Compound & Symmetry & Method & Result \\
\hline
La2Bi2Ti3O12 & I4/mmm & r2SCAN & unit cell volume 481.1 Å³; number of formula units Z 2 \\
Ag & - & PET-OMat-S (machine-learned potential) & unit cell volume (4 atoms) 71.45 Å³ \\
HPoRb$_3$ & Pm$\bar{3}$m & r2SCAN+rVV10 & unit cell volume (5 atoms) 177.8 Å³ \\
O$_4$TiZn$_2$ & P$\bar{3}$m1 & rigid-ion Morse (force field) & unit cell volume 159.5 Å³; number of formula units Z 2; volume per atom 11.39 Å³ \\
F$_6$Pb$_2$Sr & Immm & HSE06 & unit cell volume (18 atoms) 309.1 Å³ \\
ordered Fe$_3$Sn$_{0.5}$Ge$_{0.5}$ & P4/mmm & r2SCAN & unit cell volume 105.3 Å³; number of atoms in the cell 8 \\
AuK$_5$Sb$_2$ & R$\bar{3}$m & r2SCAN+rVV10 & unit cell volume (hexagonal axes) 859.4 Å³; number of atoms in the cell 24 \\
LaAgMg5 & P4/mmm & HSEsol & unit cell volume (7 atoms) 176.3 Å³ \\
LuMg$_3$RbSe$_5$ & P3m1 & r2SCAN+rVV10 & unit cell volume (10 atoms) 273.6 Å³ \\
Ra2H2S & P-3m1 & r2SCAN+rVV10 & unit cell volume (Z = 1) 140.3 Å³; volume per atom 28.06 Å³ \\
Bi$_3$Li$_3$O$_{12}$Te$_2$ & Ia$\bar{3}$d & r2SCAN & unit cell volume 1990 Å³; number of formula units Z 8 \\
L12 Pd$_3$Sn & - & PBEsol & unit cell volume (4 atoms) 62.84 Å³; volume per atom 15.71 Å³ \\
Nb2Se5 & Pmm2 & PBEsol & unit cell volume 356.6 Å³; number of atoms in the cell 14 \\
marcasite P$_2$Ru & - & vdW-DF-cx & unit cell volume 86.58 Å³; number of atoms in the cell 6; volume per atom 14.43 Å³ \\
zircon-type LaO$_4$V & - & CHGNet 0.3.0 (machine-learned potential) & unit cell volume (24 atoms) 373.7 Å³ \\
C$_6$N$_4$ & P2$_1$/c & r2SCAN+D3(BJ) & unit cell volume (Z = 2) 301.6 Å³ \\